First-principles data

Task: estimate the DFT-r2SCAN result for Ga7P4Sb3 [R3m].
Answer: unit cell volume (hexagonal axes) 998.7 Å³ and number of formula units Z 3

Task: estimate the DFT-r2SCAN result for LiZr2N3 [P-3m1].
Answer: unit cell volume 71.17 Å³ and number of formula units Z 1

Task: estimate the DFT-r2SCAN result for Li14Rh3Be2H11 [I4mm].
Answer: volume of the unit cell (60 atoms) 562.2 Å³ and volume per atom 9.370 Å³

Q: What does DFT-PBE give for BiCrO3 [C2/c]?
A: The unit cell volume is 483.2 Å³, the number of formula units Z is 8 and the volume per atom is 12.08 Å³.

Q: What does PET-OMat-S (machine-learned potential) give for Ir2Ni2SiGe [P3m1]?
A: The cell volume V is 78.08 Å³, the number of formula units Z is 1 and the volume per atom is 13.01 Å³.

Q: What does DFT-r2SCAN give for Sc6MnPt5 [Immm]?
A: The cell volume V is 432.5 Å³ and the number of atoms in the cell is 24.

Q: What does DFT (LDA) give for V2O5 [Pmmn]?
A: The cell volume V (Z = 2) is 161.3 Å³.

Q: What does PET-OMat-S (machine-learned potential) give for IrCo2Ni [Pmm2]?
A: The unit cell volume is 47.69 Å³ and the number of formula units Z is 1.